First-principles data

r2SCAN meta-GGA gives AuCoS$_{2}$ in R$\bar{3}$m a per-axis rms displacement of Co atoms from equilibrium at 0 K of 0.036 Å, a per-axis rms displacement of Au atoms from equilibrium at 0 K of 0.039 Å and a per-axis rms displacement of S atoms from equilibrium at 0 K of 0.043 Å.

r²SCAN+rVV10 with HSE06 band edges predicts that a tetragonal Ca$_{2}$ZnN$_{2}$(001)/cubic GaSb(110) heterostructure has a valence band offset ΔE$_{v}$ (positive if lower in the substrate) of -0.283 eV and a conduction band offset ΔE$_{c}$ (positive if lower in the substrate) of 0.702 eV.

r2SCAN meta-GGA predicts that InZr$_{2}$N MAX phase ((0001) biaxial strain, ε = -1.6%) has a density of electronic states g(E) within roughly 0.2 eV on either side of the Fermi level of 0.384 states/eV per atom, an E$_{strain}$ of 7.080 meV/atom and a mean in-plane normal stress in the tension-positive convention of -4.314 GPa.

r2SCAN meta-GGA predicts that AlCuAu$_{2}$ in I$\bar{4}$m2 has a spectral width of the hyperbolic regime of 0.00 eV and an average interband dielectric loss factor ε″ over the 800–2500 nm band of 33.

HSE06 hybrid DFT predicts that Mg$_{2}$SiTe$_{4}$ in I$\bar{4}$2m has a calculated maximum gap around the Fermi energy of 2.366 eV and a calculated occupied-unoccupied gap of 2.366 eV.

r²SCAN+rVV10 predicts that Na$_{2}$K$_{2}$P$_{2}$S$_{6}$ in C2/m has an effective electron mass in the b direction of 0.77 mₑ, an electron effective mass m* along a direction tilted 4° from the reciprocal axis a* of 0.81 mₑ and an effective mass of electrons at an angle of 4° to the crystallographic c axis of 2.9 mₑ.

PET-OMat-S (machine-learned potential) gives PbSnPd$_{6}$In$_{4}$ in C2/m a bulk modulus B$_{0}$ of 94 GPa.

r2SCAN meta-GGA predicts that ordered PtSe$_{0.5}$S$_{0.5}$ in P$\bar{4}$m2 has a root-mean-square displacement of platinum along the c axis at 298 K of 0.066 Å, an rms displacement of Pt perpendicular to c at 298 K of 0.083 Å, a root-mean-square displacement of selenium along the c axis at 298 K of 0.064 Å, an rms displacement of Se perpendicular to c at 298 K of 0.078 Å, a root-mean-square displacement of sulfur along the c axis at 298 K of 0.066 Å and an rms displacement of S perpendicular to c at 298 K of 0.080 Å.

r2SCAN meta-GGA gives Sn$_{2}$Ni$_{2}$HfSc in P3m1 an interband contribution to ε$_{2}$ at 3 eV of 14 and an interband contribution to ε$_{2}$ at 5 eV of 11.

r2SCAN meta-GGA predicts that SnBaTeO$_{6}$ in P$\bar{3}$1c (absolute temperature 300 K) has a κ-weighted median phonon group velocity for transport along the least conductive direction of 1.8 km/s and a median lifetime of heat-carrying phonons along the direction of lowest thermal conductivity of 15 ps.

HSE06+D3 predicts that hcp argon in P6$_{3}$/mmc (remark: without LO-TO splitting) has a maximum zone-center phonon frequency (no LO-TO splitting) of 63 cm⁻¹.

r2SCAN meta-GGA gives Zn$_{2}$PdMg in I4/mmm a ρλ along the worst axis of 17.5 ×10⁻¹⁶ Ω m².

r²SCAN+U predicts that BaLaCuTiO6 in Pma2 has a maximum local magnetic moment of 0.69 μB, a μ$_{0M}$ of 0.00 T and a FM stabilisation energy against the most favourable competing order of -56 meV per magnetic atom.

r2SCAN meta-GGA predicts that AgPt$_{5}$As in P4/mmm has a ρλ along the worst axis of 10.2 ×10⁻¹⁶ Ω m².

r2SCAN meta-GGA gives GaZnSc in P6$_{3}$mc a zz component of the Sc electric-field-gradient tensor in its principal axis system of -1.95 ×10²¹ V/m², a Sc-site field-gradient asymmetry parameter of 0.00, a Sc NQCC (absolute value) of 10.3 MHz, a maximum scandium nuclear quadrupole resonance (NQR) frequency of 2.22 MHz, a zz component of the Zn electric-field-gradient tensor in its principal axis system of 2.94 ×10²¹ V/m² and a Zn-site field-gradient asymmetry parameter of 0.00.

r²SCAN+rVV10 gives Ga$_{2}$BaSiSe$_{6}$ in P1 a stiffness matrix element C$_{24}$ of 1.9 GPa, a stiffness matrix element C$_{25}$ of 1.9 GPa, a stiffness matrix element C$_{26}$ of -7.9 GPa, a stiffness matrix element C$_{34}$ of -3.3 GPa, a stiffness matrix element C$_{35}$ of 5.8 GPa and a stiffness matrix element C$_{36}$ of 3.1 GPa.

r2SCAN meta-GGA predicts that MgIn2SnN4 in I-42m has a net spin moment of 0.0 μ_B/atom.

HSE06 hybrid DFT gives Ca$_{6}$N$_{2}$Te$_{3}$ in I4/mmm a calculated E$_{g}$ of 2.0 eV.

HSE06 hybrid DFT predicts that Al$_{3}$RuFe$_{2}$ in P4/mmm (remark: doubtful: it relaxed to a cell whose proportions differ from the given one's by over 8%) has an atomic volume of 13 Å³/atom.

r2SCAN meta-GGA gives KSb$_{2}$O$_{8}$P in C2/c a bulk modulus B$_{0}$ of 85 GPa.

r²SCAN+rVV10 gives ScYSe$_{3}$ in C2/m a bulk modulus B$_{0}$ of 51 GPa.

r²SCAN+U gives VMg$_{5}$O$_{6}$ in C2/m (absolute temperature 300 K) a κ$_{ph}$ of 31 W/m-K, a phonon thermal conductivity of the isotopically pure crystal of 32 W/m-K, a κ$_{lat}$ (grain size 100 nm) of 17 W/m-K, a lattice component of thermal diffusivity of 9.4 mm²/s, a constant-volume heat capacity of 3.27 MJ/(m³ K) and a heat-capacity-weighted anharmonic phonon linewidth as a percentage of frequency of 0.68.

r²SCAN+U predicts that MoLa$_{3}$O$_{6}$ in R$\bar{3}$ has a La-projected mean phonon frequency of 142 cm⁻¹, a Mo-projected mean phonon frequency of 210 cm⁻¹ and an O-projected mean phonon frequency of 354 cm⁻¹.

r²SCAN+U predicts that Ni$_{6}$LiO$_{6}$F in I4/mmm has a calculated smallest valence-to-conduction band separation at the same k-point of 3.72 eV.